Calculated properties

orthorhombic Ba$_{2}$Eu$_{2}$ZnPtO$_{8}$ [Pnma, #62]; r2SCAN; conduction-band density-of-states effective mass 12 m_0; N$_{c}$ at 300 K 1.1e+21 per cm³; separation between the lowest conduction band and the next one of the same spin 0.00 eV; opposite-spin CB edge relative to the overall CB minimum 2.18 eV; valence-band hole effective mass 10 m_0; hole DOS effective mass 8.1 m_0
monoclinic ordered Rb$_{0.5}$KNa$_{0.5}$Mg$_3$SnO$_6$ [C2/m]; HSE06; calculated band-gap energy 4.66 eV
tetragonal AgSb$_{3}$Te$_{4}$ [I4/mmm, #139]; r2SCAN+rVV10; shear modulus 19.1 GPa; Young's modulus 51.6 GPa; Poisson's ratio ν 0.35; ρ 6.96 g/cc; bulk modulus under hydrostatic loading 57.2 GPa; universal anisotropy index A^U 6.1
cubic yttrium platinum antimonide [F$\bar{4}$3m, #216], Sb_Y–Y_Sb double antisite, charge: 0; r2SCAN; site-exchange energy for two neighboring atoms 5.54 eV
NiAs-type magnesium selenide; PBEsol; softest optical mode frequency at q = 0 (negative if unstable) 125.8 cm⁻¹; average electronic part of the relative permittivity 6.713; directionally averaged long-wavelength refractive index 2.591; double refraction (n$_{e}$ − n$_{o}$) 0.000 [experimental value: MgSe (rock salt, Fm-3m): refractive index 2.44 (at 589 nm); MgSe (rock-salt, Fm-3m): electronic permittivity 5.95]
tetragonal Ti$_{5}$CN$_{4}$(001) surface [I4/mmm, #139], d$_{slab}$ = 10.6 Å; HSE12s; DOS within ~0.2 eV of E$_{F}$ 0.398 states/eV per atom
vacancy-ordered double perovskite potassium hexachlorotitanate; r2SCAN; enthalpy of formation -2.08 eV atom⁻¹ [experimental value: formation enthalpy -1747 kJ/mol, or -2.012 eV/atom]
triclinic NaTl$_{2}$TiBr$_{6}$ [P$\bar{1}$, #2]; r2SCAN+U+rVV10; calculated minimum direct band gap 1.70 eV; bandgap calculated with spin–orbit coupling (SOC) 1.53 eV
Cu3Ag [P-1]; r2SCAN (remark: metallic, and in good metals electrons carry most of the heat); bulk/shear modulus ratio 3.89; longitudinal elastic wave velocity (v$_{l}$) 4.45 km s⁻¹; transverse acoustic velocity 1.95 km s⁻¹; v$_{m}$ 2.20 km s⁻¹; Θ$_{D}$ 279 K; minimum lattice thermal conductivity 0.84 W/(m·K)
Rb3Mn2F7 [I4/mmm]; r2SCAN+U; E$_{hull}$ 0.0 meV per atom; ρ 4.13 g/cc
rutile cobalt(II) fluoride; r2SCAN+U; E(VB) − E(VB−1) in the spin channel of the valence-band maximum 0.02 eV
monoclinic SrGeN$_{2}$O$_{8}$ [C2/m, #12]; r2SCAN (remark: without LO-TO splitting); top zone-centre optical mode 1113 cm⁻¹
trigonal AgNb$_{2}$Se$_{4}$ [P3m1, #156]; r2SCAN+rVV10; 400–700 nm absorption cross section per volume of a sphere in water in the small-particle limit 8.4 μm²/μm³; 700–1350 nm absorption cross section per volume of a sphere in water in the small-particle limit 2.9 μm²/μm³
triclinic C$_{8}$H$_{16}$Mn$_{3}$N$_{6}$O$_{16}$(011) surface [P$\bar{1}$, #2], top layer H, then H, OH, OH, OH, ONH, CO and C$_{3}$H; r2SCAN+U+rVV10; H surface-atom displacement along the outward normal, referenced to the slab center 0.15 Å
orthorhombic V$_{2}$CoRh$_{6}$ [Fmmm, #69]; r2SCAN; average Bader volume of V 8.8 Å3; average Bader volume of Co 10.6 Å3; average Bader volume of Rh 15.2 Å3
cubic BaPbGaTaO$_{6}$(211) surface [F$\bar{4}$3m, #216]; r2SCAN; specific surface energy 1.13 J/m2